Simulation summary

RuNi5 (space group Amm2) by r2SCAN -> unit cell volume (12 atoms) 134.2 Å³
MgLi2O2 (space group I-42d) by r2SCAN -> volume of the conventional unit cell 205.6 Å³, number of atoms in the cell 20
CoS2 (space group Pa-3) by revPBE+D3 -> unit cell volume (Z = 4) 157.8 Å³, volume per atom 13.15 Å³
CaSiF6 (space group R-3) by r2SCAN -> conventional cell volume (hexagonal axes, Z = 3) 316.5 Å³
H4FePtO4 (space group P2/m) by rVV10 -> cell volume V 90.74 Å³, number of formula units Z 1
NiBaO3 (space group P63mc) by r2SCAN (remark: doubtful) -> volume of the unit cell (10 atoms) 132.2 Å³, volume per atom 13.22 Å³
PtGa2S4 (space group C2/m) by rVV10 -> unit cell volume 300.9 Å³, number of formula units Z 2, volume per atom 21.49 Å³
BiLi6Sb (space group P4/mmm) by LDA -> unit cell volume (Z = 1) 136.4 Å³
MoV2O6 (space group Cm) by r²SCAN+U -> cell volume V 493.6 Å³, number of formula units Z 4, volume per atom 13.71 Å³
WLaO4 (space group Cmmm) by PBEsol -> unit cell volume 170.8 Å³, number of atoms in the cell 12, volume per atom 14.24 Å³
ferroelectric NbLiO3 by PBE -> cell volume V (hexagonal axes) 326.1 Å³, number of formula units Z 6
Tl2ZnSe4 (space group I-4) by r2SCAN -> cell volume V (Z = 2) 397.6 Å³, volume per atom 28.40 Å³
CuGdKI5 (space group C2/c) by r2SCAN -> volume of the unit cell (Z = 4) 1336 Å³
CdIn2Se4 (space group I-42m) by r²SCAN+rVV10 -> cell volume 397.2 Å³, number of formula units Z 2
GaAu2Mn (space group Fm-3m) by MACE-MPA-0 (machine-learned potential) -> unit cell volume 268.1 Å³, number of formula units Z 4
TiBi2SrO6 (space group R3) by r2SCAN -> cell volume (hexagonal axes) 447.6 Å³, number of formula units Z 3